Crystal, Symmetry, Functional, Result
tetragonal GaNi5Sc2B2, P4/mbm, r2SCAN, interband contribution to ε2 at 0.5 eV 84; interband contribution to ε2 at 0.75 eV 36; interband contribution to ε2 at 1 eV 23; interband contribution to ε2 at 1.25 eV 15; interband contribution to ε2 at 1.5 eV 16; interband contribution to ε2 at 2 eV 13
orthorhombic GaPt2La, Pnma, r2SCAN, interband contribution to ε2 at 0.5 eV 59; interband contribution to ε2 at 0.75 eV 35; interband contribution to ε2 at 1 eV 30; interband contribution to ε2 at 1.25 eV 25; interband contribution to ε2 at 1.5 eV 19; interband contribution to ε2 at 2 eV 26
Ir2Zn3Al8, Cmmm, r2SCAN, interband contribution to ε2 at 0.5 eV 87; interband contribution to ε2 at 0.75 eV 54; interband contribution to ε2 at 1 eV 32; interband contribution to ε2 at 1.25 eV 17; interband contribution to ε2 at 1.5 eV 13; interband contribution to ε2 at 2 eV 13
hexagonal Zn3Au3Cu2, P-62m, r2SCAN, interband contribution to ε2 at 0.5 eV 100; interband contribution to ε2 at 0.75 eV 52; interband contribution to ε2 at 1 eV 30; interband contribution to ε2 at 1.25 eV 20; interband contribution to ε2 at 1.5 eV 11; interband contribution to ε2 at 2 eV 10
ScZrPt2, Amm2, r2SCAN, interband contribution to ε2 at 3 eV 13; interband contribution to ε2 at 5 eV 9.8
monoclinic Bi6ZrY5, C2/m, r2SCAN+rVV10, interband contribution to ε2 at 3 eV 13; interband contribution to ε2 at 5 eV 9.1
tetragonal Bi4GaSr4, P4_2/nmc, r2SCAN+rVV10, interband contribution to ε2 at 0.5 eV 17; interband contribution to ε2 at 0.75 eV 10; interband contribution to ε2 at 1 eV 6.3; interband contribution to ε2 at 1.25 eV 3.8; interband contribution to ε2 at 1.5 eV 4.7; interband contribution to ε2 at 2 eV 7.2
orthorhombic Zn3RhCa4, Pmm2, r2SCAN, interband contribution to ε2 at 0.5 eV 83; interband contribution to ε2 at 0.75 eV 43; interband contribution to ε2 at 1 eV 29; interband contribution to ε2 at 1.25 eV 21; interband contribution to ε2 at 1.5 eV 13; interband contribution to ε2 at 2 eV 10
cubic ZnAgCuZr, F-43m, r2SCAN, interband contribution to ε2 at 3 eV 9.1; interband contribution to ε2 at 5 eV 15
rhombohedral ZnRhBa2, R3m, r2SCAN+rVV10, interband contribution to ε2 at 3 eV 7.6; interband contribution to ε2 at 5 eV 2.2
orthorhombic GaZn2NiLa, Imm2, r2SCAN, interband contribution to ε2 at 3 eV 9.2; interband contribution to ε2 at 5 eV 6.9
cubic CuRhNiGe, F-43m, r2SCAN, interband contribution to ε2 at 0.5 eV 38; interband contribution to ε2 at 0.75 eV 21; interband contribution to ε2 at 1 eV 22; interband contribution to ε2 at 1.25 eV 23; interband contribution to ε2 at 1.5 eV 18; interband contribution to ε2 at 2 eV 12
Au5Zn4Sn, P4/mmm, r2SCAN, interband contribution to ε2 at 0.5 eV 89; interband contribution to ε2 at 0.75 eV 84; interband contribution to ε2 at 1 eV 65; interband contribution to ε2 at 1.25 eV 48; interband contribution to ε2 at 1.5 eV 34; interband contribution to ε2 at 2 eV 22
YCoC2, Cmcm, r2SCAN, interband contribution to ε2 at 3 eV 11; interband contribution to ε2 at 5 eV 7.8
monoclinic AuTe2Se, C2/m, r2SCAN+rVV10, interband contribution to ε2 at 3 eV 4.8; interband contribution to ε2 at 5 eV 3.7
orthorhombic InCa4Si3, Pmm2, r2SCAN, interband contribution to ε2 at 0.5 eV 4.0; interband contribution to ε2 at 0.75 eV 7.8; interband contribution to ε2 at 1 eV 11; interband contribution to ε2 at 1.25 eV 7.8; interband contribution to ε2 at 1.5 eV 9.6; interband contribution to ε2 at 2 eV 13
hexagonal Ir2Sc, P6_3/mmc, r2SCAN, interband contribution to ε2 at 0.5 eV 75; interband contribution to ε2 at 0.75 eV 82; interband contribution to ε2 at 1 eV 56; interband contribution to ε2 at 1.25 eV 46; interband contribution to ε2 at 1.5 eV 39; interband contribution to ε2 at 2 eV 44
tetragonal Ga3InAg4Ba2, P-4m2, r2SCAN, interband contribution to ε2 at 3 eV 5.0; interband contribution to ε2 at 5 eV 5.0
ScHfSb2, R-3m, r2SCAN, interband contribution to ε2 at 0.5 eV 19; interband contribution to ε2 at 0.75 eV 12; interband contribution to ε2 at 1 eV 10; interband contribution to ε2 at 1.25 eV 10; interband contribution to ε2 at 1.5 eV 12; interband contribution to ε2 at 2 eV 13
hexagonal RuSc6Ge2, P-62m, r2SCAN, interband contribution to ε2 at 0.5 eV 36; interband contribution to ε2 at 0.75 eV 45; interband contribution to ε2 at 1 eV 36; interband contribution to ε2 at 1.25 eV 34; interband contribution to ε2 at 1.5 eV 21; interband contribution to ε2 at 2 eV 13
hexagonal yttrium dialuminide, P6_3/mmc, r2SCAN, interband contribution to ε2 at 3 eV 19; interband contribution to ε2 at 5 eV 7.9
rhombohedral Sc3C2, R-3m, r2SCAN+rVV10, interband contribution to ε2 at 3 eV 11; interband contribution to ε2 at 5 eV 5.8
CoNi2Al3, P4/mmm, r2SCAN, interband contribution to ε2 at 0.5 eV 18; interband contribution to ε2 at 0.75 eV 10; interband contribution to ε2 at 1 eV 8.7; interband contribution to ε2 at 1.25 eV 9.8; interband contribution to ε2 at 1.5 eV 9.8; interband contribution to ε2 at 2 eV 8.4
orthorhombic lanthanum dialuminide, Imma, r2SCAN, interband contribution to ε2 at 3 eV 18; interband contribution to ε2 at 5 eV 8.7